First-principles data

crystal & symmetry & functional & result \\
\hline
C$_{16}$H$_{18}$Cl$_{2}$N$_{4}$ & P$\bar{1}$ & r²SCAN+rVV10 & m$_{e}$* (15° from a*) 1.1 mₑ; electron effective mass at 15° from the b axis 2.0 mₑ \\
Ta$_{2}$Mo$_{2}$C$_{3}$ & C2/m & r2SCAN & crystal density 11.75 g/cm³; energy above the lowest-energy combination of other phases 44 meV atom⁻¹; cohesive energy E$_{c}$ 7.53 eV per atom; density of states at the Fermi energy 0.39 per eV per atom \\